Computed values

Crystal, Symmetry, Method, Result
RbCu2H3, #63, r²SCAN, shortest Cu–H bond length 1.67 Å; shortest Rb–H bond length 3.17 Å
ScNi15Al4, #123, r²SCAN, Ni–Ni nearest-neighbor distance 2.47 Å; shortest Ni–Al bond length 2.48 Å; shortest Sc–Ni bond length 2.52 Å
Ti2Zn3In3, #47, r²SCAN, shortest Zn–In bond length 2.83 Å; Zn–Zn nearest-neighbor distance 2.83 Å; shortest Ti–In bond length 2.88 Å; In–In nearest-neighbor distance 2.93 Å
KHg(HF2)F4, P-1, r²SCAN, shortest H–F bond length 1.14 Å; shortest Hg–F bond length 1.92 Å; shortest K–F bond length 2.69 Å
Fe2Se, Cmcm, r2SCAN+rVV10, shortest Fe–Se bond length 2.39 Å; Fe–Fe nearest-neighbor distance 2.46 Å
ScPd2Sb, #139, r²SCAN, shortest Pd–Sb bond length 2.88 Å; shortest Sc–Pd bond length 2.88 Å
Cs3NaCr2O8, #164, r²SCAN, shortest Cr–O bond length 1.62 Å; shortest Na–O bond length 2.51 Å; shortest Cs–O bond length 2.98 Å
BaInGaF6, P3m1, r²SCAN, shortest Ga–F bond length 1.90 Å; shortest In–F bond length 2.69 Å; shortest Ba–F bond length 2.76 Å
MgTi2Sn, P4/mmm, r²SCAN, shortest Mg–Sn bond length 2.95 Å; Ti–Ti nearest-neighbor distance 2.95 Å
C10H13O11Pr, P-1, r2SCAN+rVV10, shortest H–O bond length 0.97 Å; shortest H–C bond length 1.08 Å; shortest C–O bond length 1.25 Å; C–C nearest-neighbor distance 1.38 Å; shortest Pr–O bond length 2.47 Å
Ti2V2Al, #139, r²SCAN, V–V nearest-neighbor distance 2.62 Å; shortest Ti–V bond length 2.70 Å; shortest Ti–Al bond length 2.78 Å
americium oxybromide, #129, r²SCAN, shortest Am–O bond length 2.32 Å; shortest Am–Br bond length 3.22 Å
NaEuSiO4, Pnma, r²SCAN, shortest Si–O bond length 1.62 Å; shortest Eu–O bond length 2.25 Å; shortest Na–O bond length 2.37 Å
Ti3FeRh2, #65, r²SCAN, shortest Ti–Fe bond length 2.57 Å; shortest Ti–Rh bond length 2.65 Å
Ba3LuRuIrO9, #186, r²SCAN, shortest Ru–O bond length 1.93 Å; shortest Ir–O bond length 1.97 Å; shortest Lu–O bond length 2.14 Å; shortest Ba–O bond length 2.89 Å
RbCuPS4, I4/mcm, r2SCAN+rVV10, shortest P–S bond length 2.05 Å; shortest Cu–S bond length 2.30 Å; shortest Rb–S bond length 3.41 Å
Ba2MnO3F, #129, r2SCAN+U, shortest Mn–O bond length 1.99 Å; shortest Ba–O bond length 2.67 Å; shortest Ba–F bond length 2.75 Å
LaAg4Sn2, P42/mnm, r²SCAN, shortest Ag–Sn bond length 2.80 Å; shortest La–Sn bond length 3.36 Å
Nb2V3Cr, R-3m, r²SCAN, shortest V–Cr bond length 2.48 Å; shortest Nb–V bond length 2.90 Å
LaTe, P63/mmc, r2SCAN+rVV10, shortest La–Te bond length 3.25 Å
Sc4MnZn, P-1, r²SCAN, Mn–Mn nearest-neighbor distance 2.74 Å; shortest Sc–Zn bond length 2.75 Å
SrCu4TiO(PO4)4, #90, r²SCAN, shortest P–O bond length 1.53 Å; shortest Ti–O bond length 1.70 Å; shortest Cu–O bond length 1.92 Å; shortest Sr–O bond length 2.61 Å
Rb2CaCeSe4, #10, r2SCAN+rVV10, shortest Ce–Se bond length 2.83 Å; shortest Ca–Se bond length 2.97 Å; shortest Rb–Se bond length 3.37 Å
Cs3AcAs2O6, #164, r²SCAN, shortest As–O bond length 1.77 Å; shortest Ac–O bond length 2.50 Å; shortest Cs–O bond length 3.16 Å